Q: What does r2SCAN+rVV10 give for GaTeS3 (P21/c) (remark: without LO-TO splitting)?
A: The highest zone-center phonon frequency is 409 cm⁻¹.

Task: estimate the DFT (r2SCAN) result for ZnCo2Zr (Fm-3m).
Answer: nearest neighbours (Co–Zn) 2.62 Å and nearest neighbours (Zr–Co) 2.62 Å

Task: estimate the r2SCAN+rVV10 result for SbAsTeSe2 (R3m).
Answer: bulk over shear modulus 1.55, longitudinal sound speed 3.36 km/s, transverse sound speed 1.98 km/s, mean sound speed 2.20 km/s, Debye temperature 218 K and minimum lattice thermal conductivity 0.46 W/(m K)

Q: What does DFT (r2SCAN) give for a (10-11) slab of Ni4GdB (P6/mmm) (top layer half a layer of Gd, then Ni)?
A: The moment within spheres of topmost atoms (Gd) is 7.06 μB.

Task: estimate the r2SCAN+U result for LiVP2O7 (P21) (at 600 K).
Answer: frequency below which heat is carried (50%) 62 cm-1 and frequency below which heat is carried (90%) 188 cm-1

Q: What does r2SCAN+rVV10 give for Ba2VSe4 (P21/m) (remark: may be too low, without LO-TO splitting)?
A: The highest phonon frequency is 377 cm-1.

Q: What does r2SCAN+rVV10 give for Sr3SnBi3 (Pnma)?
A: The field gradient Vzz (Sn) is -9.10 ×10²¹ V/m² and the field gradient's asymmetry (Sn) is 0.14.

Q: What does r2SCAN on a learned potential's paths give for V_S migration in indium monosulfide (Pnnm) (ion charge: -2, path: the easiest that leads in all three directions)?
A: The migration barrier in all three directions is 1.29 eV.

Task: estimate the hybrid DFT (HSE06) result for MnSbO4 (Pbcn).
Answer: calculated band gap 2.2 eV

Q: What does DFT (r2SCAN) give for Sn4Pt2Rh (C2/m)?
A: The shear modulus is 37.5 GPa, the Young's modulus is 99.9 GPa, the Poisson ratio is 0.33, the density is 10.9 g/cm³, the hydrostatic bulk modulus is 92.5 GPa and the universal anisotropy index is 2.9.

Q: What does r2SCAN+rVV10 give for thallium tetrachlorogallate (Pnma)?
A: The mean Bader charge (Tl) is 0.81 e, the mean Bader charge (Ga) is 1.66 e and the mean Bader charge (Cl) is -0.62 e.

Q: What does r2SCAN+rVV10 give for Np3MnK4S8 (R-3m)?
A: The sizes of spin moments (with spin-orbit coupling, Mn) is 4.48 μB, the sizes of spin moments (with spin-orbit coupling, Np) is 3.26 μB and the net spin moment (with spin-orbit coupling) is 5.61 μB per formula unit.

Q: What does DFT (r2SCAN) give for Ga7Fe16Sc6As (Fm-3m)?
A: The largest atomic moment is 2.89 μB, the magnetisation is 1.08 T, the size of the spin polarisation at Fermi level is 19 % and the lead of parallel spins over the best other order is 8.3 meV per magnetic atom.

Task: estimate the r2SCAN+rVV10 result for YBa5Se6 (C2/m) (remark: metallic, and in good metals electrons carry most of the heat).
Answer: bulk over shear modulus 1.72, longitudinal sound speed 3.96 km/s, transverse sound speed 2.27 km/s, mean sound speed 2.52 km/s, Debye temperature 233 K and minimum lattice thermal conductivity 0.46 W/(m K)

Q: What does HSE06 with spin–orbit coupling give for Mg2CoH5 (P4/nmm)?
A: The undoped Seebeck coefficient with scattering by density of states (900 K) is -527 μV/K.

Task: estimate the r2SCAN+rVV10 result for glassy InSiSnZnOx (In:Si:Sn:Zn = 67:15:10:8) (remark: a learned potential made the glass).
Answer: mean Born charge (In) 3.26 e, mean Born charge (O) -2.05 e, mean Born charge (Si) 3.28 e, mean Born charge (Sn) 3.96 e and mean Born charge (Zn) 2.16 e